Computed values

Within r²SCAN, Co2NiGa2 (Cmcm) is found to have an elastic shear modulus of 75.3 GPa, an elastic modulus (E) of 198 GPa, a negative ratio of transverse to axial strain of 0.31, a ρ_calc of 8.99 g/cc, a hydrostatic bulk modulus of 177 GPa and an A^U of 1.9.